{"formula": "Mg2SO", "sg": "Cmmm", "xc": "MACE-MPA-0 (machine-learned potential)", "volume of the conventional unit cell [Å³]": 287.8, "number of atoms in the cell": 16}
{"formula": "C", "sg": "Fd-3m", "xc": "LDA", "unit-cell volume (8 atoms) [Å³]": 44.98, "volume per atom [Å³]": 5.622}
{"formula": "CdZn6S7", "sg": "R3m", "xc": "r2SCAN+rVV10", "cell volume V (hexagonal axes) [Å³]": 843.5, "number of formula units Z": 3, "volume per atom [Å³]": 20.08}
{"formula": "ScZr5Al2", "sg": "I4/mmm", "xc": "r2SCAN", "unit-cell volume [Å³]": 335.7, "number of atoms in the cell": 16, "volume per atom [Å³]": 20.98}
{"formula": "LiTa3N4", "sg": "Pmma", "xc": "r2SCAN", "unit cell volume [Å³]": 160.6, "number of atoms in the cell": 16}
{"formula": "In3GaP3As", "sg": "Amm2", "xc": "r2SCAN", "unit-cell volume (16 atoms) [Å³]": 399.7, "volume per atom [Å³]": 24.98}
{"formula": "W3Co3Ge2Si", "sg": "P-62m", "xc": "PET-OMat-S (machine-learned potential)", "unit cell volume (Z = 1) [Å³]": 119.1, "volume per atom [Å³]": 13.23}
{"formula": "AgScIrPt", "sg": "F-43m", "xc": "PET-MAD-S 1.6 (machine-learned potential)", "cell volume [Å³]": 259.9, "number of formula units Z": 4}
{"formula": "NaZn2InSn", "sg": "P4/nmm", "xc": "r2SCAN", "volume of the conventional unit cell [Å³]": 229.0, "number of formula units Z": 2, "volume per atom [Å³]": 22.90}
{"formula": "ZrAg5O3", "sg": "P31m", "xc": "AM05", "volume of the unit cell (Z = 1) [Å³]": 135.6, "volume per atom [Å³]": 15.06}
{"formula": "Sc2OCl", "sg": "P-3m1", "xc": "HSE06+D3", "volume of the unit cell [Å³]": 126.3, "number of formula units Z": 2}
{"formula": "TaPd2Al", "sg": "P4/mmm", "xc": "SCAN+rVV10", "cell volume [Å³]": 58.80, "number of atoms in the cell": 4, "volume per atom [Å³]": 14.70}